Simulation summary

Task: estimate the DFT-r2SCAN result for Ti4RhPt3 [Pm].
Answer: R(450 nm) 54 %, R(550 nm) 51 %, R(633 nm) 52 % and R(650 nm) 52 %

Task: estimate the DFT-r2SCAN result for BaMg2RhIn [P4/mmm].
Answer: R(450 nm) 47 %, R(550 nm) 44 %, R(633 nm) 39 % and R(650 nm) 38 %

Task: estimate the DFT-r2SCAN result for NbV2Ga [P4/mmm].
Answer: R(450 nm) 54 %, R(550 nm) 58 %, R(633 nm) 56 % and R(650 nm) 56 %

Q: What does DFT-r2SCAN give for ErIrGe2 [Immm]?
A: The R(450 nm) is 43 %, the R(550 nm) is 44 %, the R(633 nm) is 41 % and the R(650 nm) is 41 %.

Q: What does DFT-r2SCAN give for Li2NbO3 [Immm]?
A: The R(450 nm) is 9 %, the R(550 nm) is 33 %, the R(633 nm) is 34 % and the R(650 nm) is 34 %.

Q: What does DFT-r2SCAN give for Fe15Rh [Pm-3m]?
A: The R(450 nm) is 50 %, the R(550 nm) is 53 %, the R(633 nm) is 54 % and the R(650 nm) is 54 %.

Task: estimate the DFT-r2SCAN result for Zr3NiIr2GaAl2 [Amm2].
Answer: R(450 nm) 51 %, R(550 nm) 55 %, R(633 nm) 54 % and R(650 nm) 54 %

Q: What does DFT-r2SCAN give for Ca3ScHf2As6 [C2/m]?
A: The R(450 nm) is 29 %, the R(550 nm) is 42 %, the R(633 nm) is 41 % and the R(650 nm) is 40 %.

Q: What does DFT-r2SCAN give for BaAg2In6 [P4/mmm]?
A: The R(450 nm) is 77 %, the R(550 nm) is 75 %, the R(633 nm) is 75 % and the R(650 nm) is 75 %.

Task: estimate the DFT-r2SCAN result for Mg7Ga3 [C2/m].
Answer: R(450 nm) 81 %, R(550 nm) 80 %, R(633 nm) 78 % and R(650 nm) 77 %

Q: What does DFT-r2SCAN give for TiMo [Imma]?
A: The R(450 nm) is 56 %, the R(550 nm) is 57 %, the R(633 nm) is 58 % and the R(650 nm) is 58 %.

Task: estimate the DFT-r2SCAN result for La3IrPd [C2/m].
Answer: R(450 nm) 39 %, R(550 nm) 42 %, R(633 nm) 48 % and R(650 nm) 49 %

Task: estimate the DFT-r2SCAN result for TmNiGa4 [Cmcm].
Answer: R(450 nm) 61 %, R(550 nm) 61 %, R(633 nm) 62 % and R(650 nm) 62 %

Q: What does DFT-r2SCAN give for ScHfRhPd [F-43m]?
A: The R(450 nm) is 26 %, the R(550 nm) is 40 %, the R(633 nm) is 56 % and the R(650 nm) is 59 %.

Q: What does r²SCAN+rVV10 give for Y4BiTe3 [Cmmm]?
A: The R(450 nm) is 27 %, the R(550 nm) is 23 %, the R(633 nm) is 19 % and the R(650 nm) is 18 %.

Task: estimate the DFT-r2SCAN result for Ba2Mg6Zn3 [P-62m].
Answer: R(450 nm) 59 %, R(550 nm) 61 %, R(633 nm) 72 % and R(650 nm) 75 %

Q: What does DFT-r2SCAN give for TaRu6In5 [Cmmm]?
A: The R(450 nm) is 49 %, the R(550 nm) is 47 %, the R(633 nm) is 46 % and the R(650 nm) is 45 %.

Q: What does DFT-r2SCAN give for La6NiSn2 [Fm-3m]?
A: The R(450 nm) is 50 %, the R(550 nm) is 46 %, the R(633 nm) is 55 % and the R(650 nm) is 55 %.

Q: What does DFT-r2SCAN give for La2Pd2GeP [P-6m2]?
A: The R(450 nm) is 38 %, the R(550 nm) is 38 %, the R(633 nm) is 42 % and the R(650 nm) is 43 %.

Task: estimate the DFT-r2SCAN result for Sr6In5Al [Cmmm].
Answer: R(450 nm) 64 %, R(550 nm) 54 %, R(633 nm) 64 % and R(650 nm) 65 %

Q: What does DFT-r2SCAN give for alpha-NdIr2Si2?
A: The R(450 nm) is 44 %, the R(550 nm) is 43 %, the R(633 nm) is 48 % and the R(650 nm) is 48 %.

Task: estimate the DFT-r2SCAN result for MgNiSi2 [Cmcm].
Answer: R(450 nm) 57 %, R(550 nm) 60 %, R(633 nm) 60 % and R(650 nm) 60 %

Task: estimate the DFT-r2SCAN result for Mg8Ga3Ge2 [Cmmm].
Answer: R(450 nm) 61 %, R(550 nm) 59 %, R(633 nm) 56 % and R(650 nm) 56 %

Task: estimate the DFT-r2SCAN result for HoAu [Pm-3m].
Answer: R(450 nm) 33 %, R(550 nm) 40 %, R(633 nm) 60 % and R(650 nm) 64 %

Task: estimate the r²SCAN+rVV10 result for La4SnTe3 [I4/mmm].
Answer: R(450 nm) 27 %, R(550 nm) 32 %, R(633 nm) 34 % and R(650 nm) 34 %

Q: What does DFT-r2SCAN give for YRh2IrGa4 [R-3m]?
A: The R(450 nm) is 44 %, the R(550 nm) is 48 %, the R(633 nm) is 49 % and the R(650 nm) is 49 %.